Computed values

Compound  Symmetry  Theory  Average of the 12 shortest interatomic distances from the Ni site [Å]
Ni8AgAu  P2/m  r2SCAN meta-GGA  2.558